## Ni8Ga2Sb (C2/m)
r2SCAN meta-GGA results
NN Ni–Ga separation: 2.41 Å
NN Ni–Sb separation: 2.51 Å

## Cs2Ag2ZrS4 (P42/mcm, no. 132)
r2SCAN+rVV10 shifted to the HSE06 gap results
direct absorption edge (α = 1 μm⁻¹): 3.65 eV
calculated excess of the optical onset over the energy gap: 0.57 eV
direct absorption edge (α = 10 μm⁻¹): 3.88 eV
α_dir(589 nm): 0.00 per μm
η_max of an ideal 0.5 μm thick solar cell (direct transitions only): 0.6 %

## Sr2CaV2O8 (Cm, no. 8)
HSE06 hybrid DFT results
average distance from Ca to its 6 nearest neighbors: 2.496 Å
average distance from Sr to its 6 nearest neighbors: 2.604 Å

## GaAl2P3 (Cc, no. 9)
r2SCAN meta-GGA results
C11: 170 GPa
C12: 54.3 GPa
C13: 43.8 GPa
C22: 170 GPa
C23: 43.9 GPa
C33: 181 GPa

## MgCdCo2F8 (Cmmm, no. 65)
r2SCAN+U results
⟨q_Bader⟩(Mg): 1.80 e
⟨q_Bader⟩(Cd): 1.52 e
⟨q_Bader⟩(Co): 1.56 e
⟨q_Bader⟩(F): -0.80 e

## TaMoFe4 (P-3m1, no. 164)
r2SCAN meta-GGA results
calculated band-gap energy: 0.00 eV

## C22H16N2O2 (P-1, no. 2)
r2SCAN+rVV10 shifted to the HSE06 gap results
static index of refraction (electronic only): 2.06
ε_inf: 4.26
refractive index n (λ = 589 nm): 2.60
Δn (long-wavelength limit): 0.814
refractive-index anisotropy at 589 nm: 1.702
direct absorption edge (α = 1 μm⁻¹): 1.99 eV

## Ca4PtO6 (R-3c, no. 167), evaluated at temperature T = 300 K
r2SCAN meta-GGA results
κ_L: 3.9 W/mK
κ_lat without phonon-isotope scattering: 3.9 W/mK
lattice contribution to the thermal conductivity with 100 nm grains: 3.2 W/mK
lattice thermal diffusivity: 1.5 mm²/s
C_V per unit volume: 2.63 MJ/(m³ K)
anharmonic phonon line width in % of frequency (heat-capacity-weighted average): 2.3

## bcc Li(110) deposited on TaN(11-20) (P-6m2), lattice match 2
r2SCAN+rVV10 results
work of separation (WoS): 2.35 J/m2
shortest nearest-neighbour distance across the interface: 1.91 Å
contact potential V_c: -1.45 eV

## Ti2Nb4N3Cl5F (Cm)
r2SCAN+D4 results
area-normalized exfoliation energy: 11.6 meV Å⁻²
exfoliation energy without dispersion correction: 2.1 meV Å⁻²

## Sc5Pd4Al (P4/mmm)
r2SCAN meta-GGA results
lightness in the CIE L*a*b* color space: 74
CIELAB a* (+ red, − green): 1
yellowness (b*): 17
chroma C*: 17

## MoSi2/Si(001) contact, with Y segregated at the interface
r2SCAN meta-GGA results
specific interfacial energy: 1.33 J/m2

## PbSnSeTe (Pmm2, no. 25), -1.2% isotropic strain within the (001) plane
PET-MAD-S 1.6 (machine-learned potential) results
average volume per atom: 31.1 Å^3/atom

## Co2TaGa (Fm-3m)
r2SCAN meta-GGA results
N_3d(E_F) of Co in states/(eV·Co atom): 0.15
N_5d(E_F) of Ta in states/(eV·Ta atom): 0.29
N_4s(E_F) of Ga in states/(eV·Ga atom): 0.005
N_4p(E_F) of Ga in states/(eV·Ga atom): 0.091

## Sr2IrSn2 (C2/m, no. 12)
r2SCAN meta-GGA results
calculated E_gap with SO coupling: 0.00 eV

## Al5P3S3 (Pmm2, no. 25), evaluated at temperature T = 600 K
r2SCAN meta-GGA results
a-axis lattice thermal conductivity of a single 100 nm grain: 11 W/mK
single-grain lattice thermal conductivity κ_l (b axis, 100 nm grain): 3.8 W/mK
single-grain lattice thermal conductivity κ_l (c axis, 100 nm grain): 5.8 W/mK

## KNa2AsS4 (I-42m, no. 121), neutral vacant As site (VAs), 32-atom supercell
TASK results
total magnetic moment per cell: 1 μ_B
maximum local spin moment: 0.115 μ_B

## CaMg4Ir (Pmma)
r2SCAN meta-GGA results
volume-specific absorption cross-section σ_abs/V of a small sphere in H₂O (400–700 nm): 25 μm²/μm³
volume-specific absorption cross-section σ_abs/V of a small sphere in H₂O (700–1350 nm): 4.5 μm²/μm³

## GaS on InSe
r2SCAN+rVV10 with HSE06 band edges results
conduction band discontinuity ΔE_c (positive if higher in GaS): 0.527 eV

## Zn2SnTe2Se2 (P2, no. 3), under 2 GPa pressure
N12 results
lowest ω_opt(Γ) (< 0 if imaginary): 49.74 cm-1

## diamond (C), substitutional Al atom next to a substitutional Ge atom (AlC–GeC)
HSE06 hybrid DFT results
complex binding energy (positive = bound) for Fermi level at the valence band maximum: 1.62 eV
complex binding energy (positive = bound) for Fermi level in the middle of the gap: -2.59 eV
complex binding energy (positive = bound) for Fermi level at the conduction band minimum: -3.01 eV
complex binding energy (positive = bound) for neutral pair from neutral constituents: -0.81 eV

## Mn2VGe (I4/mmm)
r2SCAN meta-GGA results
average volume per atom: 14.0 Å^3/atom

## Fe3(O2)4(PO4)2 (P-1, no. 2)
r2SCAN+U+rVV10 shifted to the HSE06 gap results
static index of refraction (electronic only): 1.69
ε_inf: 2.87
refractive index n (λ = 589 nm): 1.75
Δn (long-wavelength limit): 0.182
refractive-index anisotropy at 589 nm: 0.226
direct absorption edge (α = 1 μm⁻¹): 2.81 eV

## PuSBr (Pmmn, no. 59)
r2SCAN+rVV10 results
magnitude of the Pu spin magnetic moment with spin-orbit coupling: 4.57 μ_B

## B2 ScAu, (100) surface, a half layer of Au termination above Sc
r2SCAN meta-GGA results
outward relaxation of surface Au atoms relative to the slab center: -0.21 Å

## Ag2BeGeS4 (I-4)
r2SCAN meta-GGA results
Fröhlich α for holes: 0.89
electron Fröhlich coupling constant: 0.44

## amorphous C72Si28 at 2.741 g/cm³
r2SCAN+rVV10 results
remark: a learned potential made the glass
Young's modulus: 267 GPa
mean bond distance: 1.733 Å
energy of formation ΔE_f: 0.524 eV per atom
pressure P: 4.0 GPa

## Tl2Si4O9 (P63/m, no. 176)
r2SCAN meta-GGA results
r2SCAN high-frequency relative permittivity: 3.55

## CdBeTe2 (Pna21, no. 33), (120) surface
r2SCAN+rVV10 results
surface energy per unit area: 0.41 J/m2

## KNaBa3Al6O12 (R-3m, no. 166)
r2SCAN meta-GGA results
ΔH_f: -3.00 eV per atom

## CdP4 (P21/c, no. 14), substitutional N on the P site (NP), 4e site, x = 0.26, y = 0.21, z = 0.75, in the growth limit that most favours the defect
r2SCAN with HSE06 band edges results
midgap formation energy: 1.29 eV

## LaWO4F (C2/m)
r2SCAN meta-GGA results
principal component of the electric field gradient at the fluorine site: 1.83 ×10²¹ V/m²
quadrupole asymmetry parameter for fluorine: 0.94